First-principles data

[r2SCAN+U+rVV10] CsTlCoI4 (P2_1/m): net moment = 0.00 μB/formula unit
[HSE06] CrRh6Sn (P4/mmm) (remark: another spin order may be lower): net moment = 1.50 μB/formula unit
[r2SCAN+rVV10] ZnBe3Se4 (Pmn21): net moment = 0.00 μB/formula unit
[LDA] antiperovskite Mn3InN: net moment = 2.82 μB/formula unit
[r2SCAN+U] MgHg2Se3 (Cmc21): net moment = 0.00 μB/formula unit
[r2SCAN+rVV10] Cs2ZnTe2 (Ibam): net moment = 0.00 μB/formula unit
[r2SCAN+U] NaV3O6 (Cmcm) (remark: the magnetic order is undecided): net moment = 4.0 μB/formula unit
[PBE+U] KBaCoO3 (Cmce): net moment = 0.00 μB/formula unit